Simulation summary

CsB3S5 (space group P1)
functional: HSE06 hybrid DFT
distance from cesium to the furthest atom in its first coordination sphere: 4.464 angstrom